{"formula": "Be2SnSiAs4", "sg": "I-4", "xc": "r²SCAN", "remark": "signs depend on the cell's orientation", "piezoelectric charge coefficient d14 [pC/N]": -1.7, "piezoelectric charge coefficient d15 [pC/N]": -0.3, "piezoelectric charge coefficient d31 [pC/N]": -0.4, "piezoelectric charge coefficient d36 [pC/N]": -1.5}
{"formula": "Ti2FePtSb2", "sg": "I-42d", "xc": "r²SCAN", "remark": "signs depend on the cell's orientation", "piezoelectric charge coefficient d14 [pC/N]": 19.4, "piezoelectric charge coefficient d36 [pC/N]": 31.5}
{"formula": "ZnBe2S3", "sg": "Fdd2", "xc": "r²SCAN", "remark": "signs depend on the cell's orientation", "piezoelectric charge coefficient d15 [pC/N]": 1.3, "piezoelectric charge coefficient d24 [pC/N]": -1.0, "piezoelectric charge coefficient d31 [pC/N]": 0.6, "piezoelectric charge coefficient d32 [pC/N]": -0.7, "piezoelectric charge coefficient d33 [pC/N]": 0.1}
{"formula": "MnCr2GeSe6", "sg": "R3", "xc": "r2SCAN+U and HSE06", "remark": "signs depend on the cell's orientation", "piezoelectric charge coefficient d11 [pC/N]": -2.7, "piezoelectric charge coefficient d14 [pC/N]": -2.4, "piezoelectric charge coefficient d15 [pC/N]": -4.1, "piezoelectric charge coefficient d22 [pC/N]": -1.4, "piezoelectric charge coefficient d31 [pC/N]": 0.3, "piezoelectric charge coefficient d33 [pC/N]": 0.1}
{"formula": "YAgCr2O8", "sg": "I-4", "xc": "r²SCAN", "remark": "signs depend on the cell's orientation", "piezoelectric charge coefficient d14 [pC/N]": -0.1, "piezoelectric charge coefficient d15 [pC/N]": 0.7, "piezoelectric charge coefficient d31 [pC/N]": 0.1, "piezoelectric charge coefficient d36 [pC/N]": 3.2}
{"formula": "ScSnNbO6", "sg": "P42nm", "xc": "r²SCAN", "remark": "signs depend on the cell's orientation", "piezoelectric charge coefficient d15 [pC/N]": 4.3, "piezoelectric charge coefficient d31 [pC/N]": 1.7, "piezoelectric charge coefficient d33 [pC/N]": -0.8}
{"formula": "Aurivillius-phase Bi2NbO5F", "sg": "Pca21", "xc": "r²SCAN", "remark": "signs depend on the cell's orientation", "piezoelectric charge coefficient d15 [pC/N]": -147, "piezoelectric charge coefficient d24 [pC/N]": 12.2, "piezoelectric charge coefficient d31 [pC/N]": -27.1, "piezoelectric charge coefficient d32 [pC/N]": -2.8, "piezoelectric charge coefficient d33 [pC/N]": -35.9}
{"formula": "InNb3(PO4)6", "sg": "R3", "xc": "r²SCAN", "remark": "signs depend on the cell's orientation", "piezoelectric charge coefficient d11 [pC/N]": 0.3, "piezoelectric charge coefficient d14 [pC/N]": -1.4, "piezoelectric charge coefficient d15 [pC/N]": 1.3, "piezoelectric charge coefficient d22 [pC/N]": 0.6, "piezoelectric charge coefficient d31 [pC/N]": 1.8, "piezoelectric charge coefficient d33 [pC/N]": -1.9}
{"formula": "BaSrTeS", "sg": "R3m", "xc": "r2SCAN+rVV10 and r2SCAN", "remark": "signs depend on the cell's orientation", "piezoelectric charge coefficient d15 [pC/N]": 1.6, "piezoelectric charge coefficient d22 [pC/N]": -1.3, "piezoelectric charge coefficient d31 [pC/N]": 1.3, "piezoelectric charge coefficient d33 [pC/N]": -1.4}
{"formula": "ZnMnGa4S8", "sg": "C2", "xc": "r2SCAN and HSE06", "remark": "signs depend on the cell's orientation", "piezoelectric charge coefficient d14 [pC/N]": 0.2, "piezoelectric charge coefficient d16 [pC/N]": 2.5, "piezoelectric charge coefficient d21 [pC/N]": 2.2, "piezoelectric charge coefficient d22 [pC/N]": 0.0, "piezoelectric charge coefficient d23 [pC/N]": -2.2, "piezoelectric charge coefficient d25 [pC/N]": -1.3}
{"formula": "K2CuP2O7", "sg": "P-421m", "xc": "r2SCAN and HSE06", "remark": "signs depend on the cell's orientation", "piezoelectric charge coefficient d14 [pC/N]": 2.5, "piezoelectric charge coefficient d36 [pC/N]": -1.3}
{"formula": "wurtzite MgS", "sg": "P63mc", "xc": "r²SCAN", "remark": "signs depend on the cell's orientation", "piezoelectric charge coefficient d15 [pC/N]": -9.5, "piezoelectric charge coefficient d31 [pC/N]": -5.7, "piezoelectric charge coefficient d33 [pC/N]": 12.6}
{"formula": "half-Heusler YAuSn", "xc": "r²SCAN", "remark": "signs depend on the cell's orientation", "piezoelectric charge coefficient d14 [pC/N]": 7.9}
{"formula": "RbIO2F2", "sg": "Pca21", "xc": "r²SCAN", "remark": "signs depend on the cell's orientation", "piezoelectric charge coefficient d15 [pC/N]": 14.8, "piezoelectric charge coefficient d24 [pC/N]": 5.0, "piezoelectric charge coefficient d31 [pC/N]": 1.8, "piezoelectric charge coefficient d32 [pC/N]": -13.4, "piezoelectric charge coefficient d33 [pC/N]": 22.3}
{"formula": "Zn3BeS4", "sg": "R3m", "xc": "r²SCAN", "remark": "signs depend on the cell's orientation", "piezoelectric charge coefficient d15 [pC/N]": 0.9, "piezoelectric charge coefficient d22 [pC/N]": 0.5, "piezoelectric charge coefficient d31 [pC/N]": 0.5, "piezoelectric charge coefficient d33 [pC/N]": -0.9}
{"formula": "Gd7YO12", "sg": "I212121", "xc": "r2SCAN and HSE06", "remark": "signs depend on the cell's orientation", "piezoelectric charge coefficient d14 [pC/N]": 0.0, "piezoelectric charge coefficient d25 [pC/N]": 0.0, "piezoelectric charge coefficient d36 [pC/N]": 0.1}
{"formula": "Ca2TiO(PO4)2", "sg": "Cc", "xc": "r²SCAN", "remark": "signs depend on the cell's orientation", "piezoelectric charge coefficient d11 [pC/N]": -0.9, "piezoelectric charge coefficient d12 [pC/N]": 2.0, "piezoelectric charge coefficient d13 [pC/N]": -6.0, "piezoelectric charge coefficient d15 [pC/N]": -5.3, "piezoelectric charge coefficient d24 [pC/N]": -1.5, "piezoelectric charge coefficient d26 [pC/N]": 3.5}
{"formula": "LaGaOSe2", "sg": "Pca21", "xc": "r²SCAN", "remark": "signs depend on the cell's orientation", "piezoelectric charge coefficient d15 [pC/N]": 0.7, "piezoelectric charge coefficient d24 [pC/N]": 3.9, "piezoelectric charge coefficient d31 [pC/N]": 1.0, "piezoelectric charge coefficient d32 [pC/N]": 1.1, "piezoelectric charge coefficient d33 [pC/N]": -1.1}
{"formula": "MgInGaTe4", "sg": "I-4", "xc": "r2SCAN+rVV10 and r2SCAN", "remark": "signs depend on the cell's orientation", "piezoelectric charge coefficient d14 [pC/N]": 4.3, "piezoelectric charge coefficient d15 [pC/N]": 1.8, "piezoelectric charge coefficient d31 [pC/N]": -0.4, "piezoelectric charge coefficient d36 [pC/N]": 5.3}
{"formula": "LuP3O9", "sg": "Cc", "xc": "r²SCAN", "remark": "signs depend on the cell's orientation", "piezoelectric charge coefficient d11 [pC/N]": -0.6, "piezoelectric charge coefficient d12 [pC/N]": -2.0, "piezoelectric charge coefficient d13 [pC/N]": -1.0, "piezoelectric charge coefficient d15 [pC/N]": -1.3, "piezoelectric charge coefficient d24 [pC/N]": 4.1, "piezoelectric charge coefficient d26 [pC/N]": 1.2}